Simulation summary

Calculations on Y2WN2 (yttrium tungsten nitride) [P4/nmm, no. 129] with r2SCAN yield a shear modulus of 127 GPa and a Young's modulus of 311 GPa.
With r2SCAN, we obtain for Mg5Ca2Li5C6P6 [P3m1, no. 156] a shear modulus of 51 GPa and a Young's modulus of 125 GPa.
Calculations on Fe3NiO5F [C2, no. 5] with r²SCAN+U yield a shear modulus of 79 GPa and a Young's modulus of 208 GPa.
Calculations on the Ca-Cu-Ag compound Ca2CuAg [P21/m, no. 11] with r2SCAN yield a shear modulus of 17.5 GPa, a Young's modulus of 45.7 GPa, a Poisson ratio of 0.31, a density of 4.13 g/cm³, a hydrostatic bulk modulus of 39.0 GPa and a universal anisotropy index of 0.45.
With r2SCAN, we obtain for KScMo12S26 (potassium scandium molybdenum sulfide) [P-6, no. 174] a shear modulus of 16 GPa and a Young's modulus of 41 GPa.
Calculations on SrTi2As2O [P4/mmm] with PBEsol yield a shear modulus of 32 GPa and a Young's modulus of 86 GPa.
Calculations on Ca5Pd6P6 [Pmma] with r2SCAN yield a shear modulus of 43.5 GPa, a Young's modulus of 114 GPa, a Poisson ratio of 0.31, a density of 5.32 g/cm³, a hydrostatic bulk modulus of 92.7 GPa and a universal anisotropy index of 0.33.
With r2SCAN, we obtain for RhLaGeF [P4/nmm, no. 129] a shear modulus of 56.9 GPa, a Young's modulus of 146 GPa, a Poisson ratio of 0.28, a density of 7.65 g/cm³, a hydrostatic bulk modulus of 109 GPa and a universal anisotropy index of 0.51.
With r2SCAN, we obtain for MgNi3Si6 (magnesium nickel silicide) [R-3m, no. 166] a shear modulus of 70.3 GPa, a Young's modulus of 179 GPa, a Poisson ratio of 0.27, a density of 4.33 g/cm³, a hydrostatic bulk modulus of 130 GPa and a universal anisotropy index of 0.35.
Calculations on LaFeGe2 (lanthanum iron germanide) [P-1, no. 2] with r2SCAN yield a shear modulus of 42.6 GPa, a Young's modulus of 110 GPa, a Poisson ratio of 0.28, a density of 6.97 g/cm³, a hydrostatic bulk modulus of 84.6 GPa and a universal anisotropy index of 0.35.
With r2SCAN, we obtain for the Cu-Au-In compound Cu4Au4In [I4/m, no. 87] a shear modulus of 23.6 GPa, a Young's modulus of 66.6 GPa, a Poisson ratio of 0.41, a density of 13.7 g/cm³, a hydrostatic bulk modulus of 125 GPa and a universal anisotropy index of 2.4.
Calculations on Sr4InSi3 (strontium indium silicide) [Pmm2, no. 25] with r2SCAN yield a shear modulus of 31.1 GPa, a Young's modulus of 74.6 GPa, a Poisson ratio of 0.20, a density of 3.81 g/cm³, a hydrostatic bulk modulus of 41.3 GPa and a universal anisotropy index of 0.12.
With r2SCAN, we obtain for Pd4Cu3Ga [I4/mmm] a shear modulus of 48.9 GPa, a Young's modulus of 134 GPa, a Poisson ratio of 0.37, a density of 10.6 g/cm³, a hydrostatic bulk modulus of 175 GPa and a universal anisotropy index of 5.2.
With r2SCAN, we obtain for the La-Pt-Ga compound La2PtGa7 [P4mm, no. 99] a shear modulus of 38.2 GPa, a Young's modulus of 99.8 GPa, a Poisson ratio of 0.30, a density of 7.91 g/cm³, a hydrostatic bulk modulus of 85.0 GPa and a universal anisotropy index of 0.17.
Calculations on the Ca-Ag-Zn compound Ca4AgZn [P4/mmm, no. 123] with r2SCAN yield a shear modulus of 14.0 GPa, a Young's modulus of 35.8 GPa, a Poisson ratio of 0.28, a density of 3.03 g/cm³, a hydrostatic bulk modulus of 27.2 GPa and a universal anisotropy index of 0.07.
With r2SCAN, we obtain for YRuB2 [Pnma] a shear modulus of 115 GPa, a Young's modulus of 288 GPa, a Poisson ratio of 0.25, a density of 7.06 g/cm³, a hydrostatic bulk modulus of 191 GPa and a universal anisotropy index of 0.16.
With r2SCAN, we obtain for Hf6CoGe2 (hafnium cobalt germanide) [P-62m, no. 189] a shear modulus of 69.7 GPa, a Young's modulus of 179 GPa, a Poisson ratio of 0.28, a density of 12.5 g/cm³, a hydrostatic bulk modulus of 138 GPa and a universal anisotropy index of 0.71.
With r2SCAN, we obtain for La3YMn4Si4 [P4mm] a shear modulus of 46.1 GPa, a Young's modulus of 112 GPa, a Poisson ratio of 0.22, a density of 5.39 g/cm³, a hydrostatic bulk modulus of 63.8 GPa and a universal anisotropy index of 0.55.
Calculations on Gd2Mo4O15 (gadolinium molybdenum oxide) [P-1, no. 2] with r2SCAN yield a shear modulus of 32.8 GPa, a Young's modulus of 83.8 GPa, a Poisson ratio of 0.28, a density of 4.88 g/cm³, a hydrostatic bulk modulus of 61.8 GPa and a universal anisotropy index of 0.21.
Calculations on Nd2AuP3 (neodymium gold phosphide) [Pnma, no. 62] with r2SCAN yield a shear modulus of 41.1 GPa, a Young's modulus of 105 GPa, a Poisson ratio of 0.28, a density of 7.28 g/cm³, a hydrostatic bulk modulus of 77.9 GPa and a universal anisotropy index of 0.42.
Calculations on MgAl6TcSi16O48 [P1, no. 1] with r²SCAN+rVV10 yield a shear modulus of 37 GPa and a Young's modulus of 92 GPa.
With r²SCAN+rVV10, we obtain for C4H12F2Ga2N2O8P2 [P-1, no. 2] a shear modulus of 25.4 GPa, a Young's modulus of 64.3 GPa, a Poisson ratio of 0.27, a density of 2.80 g/cm³, a hydrostatic bulk modulus of 44.6 GPa and a universal anisotropy index of 0.90.
With r2SCAN, we obtain for Ho3Rh9Sn3Si2 [P-62m] a shear modulus of 79.4 GPa, a Young's modulus of 206 GPa, a Poisson ratio of 0.30, a density of 10.7 g/cm³, a hydrostatic bulk modulus of 170 GPa and a universal anisotropy index of 0.05.
With r²SCAN+U, we obtain for FeBaSi4O10 [P21212, no. 18] a shear modulus of 32.9 GPa, a Young's modulus of 82.7 GPa, a Poisson ratio of 0.26, a density of 3.41 g/cm³, a hydrostatic bulk modulus of 54.8 GPa and a universal anisotropy index of 1.3. In experiments on FeBaSi4O10 (gillespite I (tetragonal), P4/ncc), the bulk modulus is 62 GPa (single crystal, isothermal, static compression). In experiments on FeBaSi4O10 (gillespite, P4/ncc), the density is 3.402 g/cm³.